Within r2SCAN+SOC, KGaHfCl6 (P-31c) is found to have a r2SCAN Eg w/ SOC of 3.24 eV. NaYAt4 (P2/m) was studied in r2SCAN+SOC, where its r2SCAN Eg w/ SOC equals 1.41 eV. 1T-platinum disulfide was studied in r2SCAN+SOC, where its r2SCAN Eg w/ SOC equals 0.85 eV. As measured, it has a band gap of 0.95 eV (layer-type structure). Within r2SCAN+SOC, Pb2(BO3)F (P63/m, no. 176) is found to have a r2SCAN Eg w/ SOC of 3.55 eV. Within r2SCAN+SOC, K3Sn2Br7 (I4/mmm, no. 139) is found to have a r2SCAN Eg w/ SOC of 0.78 eV. Within r2SCAN+SOC, K3IrF6 (P21/c, no. 14) is found to have a r2SCAN Eg w/ SOC of 2.80 eV. ScGaI4 (C2/m, no. 12) was studied in r2SCAN+SOC, where its r2SCAN Eg w/ SOC equals 0.55 eV. potassium hexafluoropalladate(IV) (K2PdF6) (P-3m1, no. 164) was studied in r2SCAN+SOC, where its r2SCAN Eg w/ SOC equals 2.59 eV. CdSb6S8I4 (P-1, no. 2) was studied in r2SCAN+SOC, where its r2SCAN Eg w/ SOC equals 1.63 eV.